DFT results

Task: estimate the PET-MAD-S 1.6 (machine-learned potential) result for NaCl-type SrS.
Answer: unit cell volume 221.2 Å³, number of atoms in the cell 8 and volume per atom 27.65 Å³

Task: estimate the r²SCAN result for trigonal Mg₃B₁₄C₆N₈ in No. 147.
Answer: unit cell volume 293.6 Å³ and number of formula units Z 1

Task: estimate the HSE result for Pd6In in R-3.
Answer: unit cell volume (hexagonal axes) 330.7 Å³ and number of formula units Z 3

Q: What does r²SCAN give for hexagonal FeN in No. 186?
A: The unit cell volume is 44.24 Å³ and the number of atoms in the cell is 4.

Q: What does GGA-PBE give for CoAl2 in Cmmm?
A: The unit cell volume is 154.3 Å³, the number of atoms in the cell is 12 and the volume per atom is 12.86 Å³.

Q: What does r²SCAN give for tetragonal Pd₈In in No. 139?
A: The unit cell volume (18 atoms) is 276.2 Å³.

Task: estimate the HSE result for WAlS3O in P-1.
Answer: unit cell volume (Z = 2) 214.9 Å³

Task: estimate the r²SCAN result for WCrNi in Imma.
Answer: unit cell volume 148.5 Å³, number of formula units Z 4 and volume per atom 12.38 Å³

Q: What does HSE give for trirutile MgTa₂O₆?
A: The unit cell volume (18 atoms) is 204.9 Å³ and the volume per atom is 11.38 Å³.

Task: estimate the PET-OMat-S (machine-learned potential) result for tetragonal Ti₄CrN₄ in No. 87.
Answer: unit cell volume (18 atoms) 185.3 Å³

Q: What does BLYP give for rhombohedral LuIn₃GaN₅ in No. 160?
A: The unit cell volume (hexagonal axes, Z = 3) is 486.7 Å³.

Q: What does rev-vdW-DF2 give for monoclinic AlSe in No. 12?
A: The unit cell volume is 206.0 Å³ and the number of formula units Z is 4.

Task: estimate the r²SCAN result for monoclinic Pr₂Cd₆O₈(O₂) in No. 12.
Answer: unit cell volume (144 atoms) 2203 Å³

Task: estimate the GGA-PBEsol result for monoclinic Na₄Hg₄TeSe₃ in No. 8.
Answer: unit cell volume (24 atoms) 676.4 Å³

Task: estimate the GGA-PBEsol result for cubic Ba₂ZrSnO₆ in No. 225.
Answer: unit cell volume (Z = 4) 573.3 Å³

Q: What does optB88-vdW give for MgSnO3 in P21/m?
A: The unit cell volume (Z = 2) is 139.2 Å³.